{"compound": "MgCdO2", "space_group": "Pmmn", "method": "LDA", "volume of the conventional unit cell [Å³]": 86.68, "number of atoms in the cell": 8}
{"compound": "GaAlPSb", "space_group": "P3m1", "method": "PET-MAD-S 1.6 (machine-learned potential)", "volume of the conventional unit cell [Å³]": 99.09, "number of formula units Z": 1}
{"compound": "ScPd4InGa2", "space_group": "P4/mmm", "method": "r2SCAN", "volume of the conventional unit cell [Å³]": 127.9, "number of atoms in the cell": 8, "volume per atom [Å³]": 15.99}
{"compound": "rhombohedral BaTiO3", "space_group": "R3m", "method": "SevenNet-l3i5 (machine-learned potential)", "volume of the conventional unit cell (hexagonal axes, 15 atoms) [Å³]": 203.3}
{"compound": "MoPt5", "space_group": "Cmmm", "method": "r2SCAN", "volume of the conventional unit cell (12 atoms) [Å³]": 183.2}
{"compound": "LiMnF4", "space_group": "P21/c", "method": "r2SCAN+U", "volume of the conventional unit cell (12 atoms) [Å³]": 130.9, "volume per atom [Å³]": 10.91}
{"compound": "InGa3O4(OH)4", "space_group": "Pm", "method": "r2SCAN", "volume of the conventional unit cell (16 atoms) [Å³]": 140.3}
{"compound": "BaNi2Ge2", "space_group": "Cmcm", "method": "r2SCAN", "volume of the conventional unit cell (Z = 4) [Å³]": 410.6}
{"compound": "rock-salt CdS", "space_group": "Fm-3m", "method": "HSE06", "volume of the conventional unit cell [Å³]": 162.2, "number of atoms in the cell": 8}
{"compound": "C8H20N2O9", "space_group": "C2/c", "method": "r2SCAN+rVV10", "volume of the conventional unit cell (156 atoms) [Å³]": 1359}
{"compound": "Ti3VGa2N2", "space_group": "P3m1", "method": "MACE-MPA-0 (machine-learned potential)", "volume of the conventional unit cell (8 atoms) [Å³]": 101.8, "volume per atom [Å³]": 12.72}
{"compound": "BAl3N2As2", "space_group": "Cm", "method": "PBEsol", "volume of the conventional unit cell [Å³]": 222.9, "number of atoms in the cell": 16}
{"compound": "Ca2SeO", "space_group": "P4/mmm", "method": "PBEsol", "volume of the conventional unit cell [Å³]": 80.99, "number of atoms in the cell": 4}
{"compound": "LaInCN2O2", "space_group": "P3m1", "method": "vdW-DF3-opt1", "volume of the conventional unit cell [Å³]": 102.0, "number of formula units Z": 1}
{"compound": "LiCu2TaSeS3", "space_group": "Ima2", "method": "MACE-MPA-0 (machine-learned potential)", "volume of the conventional unit cell [Å³]": 778.8, "number of formula units Z": 4, "volume per atom [Å³]": 24.34}
{"compound": "yttrium oxyorthogermanate", "space_group": "C2/c", "method": "r2SCAN", "volume of the conventional unit cell (Z = 8) [Å³]": 904.3, "volume per atom [Å³]": 14.13}
{"compound": "Al4Ge", "space_group": "I4/m", "method": "HSE06", "volume of the conventional unit cell [Å³]": 166.7, "number of formula units Z": 2, "volume per atom [Å³]": 16.67}
{"compound": "InAl5N6", "space_group": "P31m", "method": "PBE", "volume of the conventional unit cell [Å³]": 136.8, "number of atoms in the cell": 12}
{"compound": "LaRhIr2", "space_group": "R-3m", "method": "r2SCAN", "volume of the conventional unit cell (hexagonal axes) [Å³]": 660.6, "number of formula units Z": 9}
{"compound": "Sc3IrRhSn", "space_group": "I4/mmm", "method": "PBEsol", "volume of the conventional unit cell [Å³]": 436.6, "number of atoms in the cell": 24}
{"compound": "TaNbPd4", "space_group": "C2/m", "method": "mBEEF", "volume of the conventional unit cell (12 atoms) [Å³]": 183.0, "volume per atom [Å³]": 15.25}
{"compound": "LaAl3C3", "space_group": "P63/mmc", "method": "r2SCAN+D3", "volume of the conventional unit cell (Z = 2) [Å³]": 186.5}
{"compound": "La3SbBi2", "space_group": "Immm", "method": "PET-OMat-S (machine-learned potential)", "volume of the conventional unit cell (12 atoms) [Å³]": 436.2}
{"compound": "fluorite-type platinum dialuminide", "space_group": "Fm-3m", "method": "r2SCAN+SOC", "volume of the conventional unit cell (Z = 4) [Å³]": 205.2}
{"compound": "Li4Ni3Mn3Te2O16", "space_group": "Cm", "method": "r2SCAN+U", "volume of the conventional unit cell (Z = 2) [Å³]": 572.3, "volume per atom [Å³]": 10.22}
{"compound": "RhAuCuZn", "space_group": "F-43m", "method": "PET-OMAD-S (machine-learned potential)", "volume of the conventional unit cell (16 atoms) [Å³]": 216.9}
{"compound": "Ni4ZrTi3", "space_group": "I4/mmm", "method": "SevenNet-l3i5 (machine-learned potential)", "volume of the conventional unit cell [Å³]": 461.7, "number of formula units Z": 4, "volume per atom [Å³]": 14.43}
{"compound": "Y2Cu2Sn3", "space_group": "Cmcm", "method": "r2SCAN", "volume of the conventional unit cell (Z = 4) [Å³]": 614.0, "volume per atom [Å³]": 21.93}
{"compound": "TaV2C2", "space_group": "R-3m", "method": "r2SCAN", "volume of the conventional unit cell (hexagonal axes, Z = 3) [Å³]": 166.1}
{"compound": "CsAgCl2", "space_group": "I-4m2", "method": "HSE06", "volume of the conventional unit cell (Z = 2) [Å³]": 253.4, "volume per atom [Å³]": 31.68}
{"compound": "CePtP", "space_group": "P63/mmc", "method": "r2SCAN", "volume of the conventional unit cell (6 atoms) [Å³]": 122.8, "volume per atom [Å³]": 20.46}
{"compound": "SrMgAsH", "space_group": "P3m1", "method": "revTPSS", "volume of the conventional unit cell [Å³]": 79.75, "number of atoms in the cell": 4, "volume per atom [Å³]": 19.94}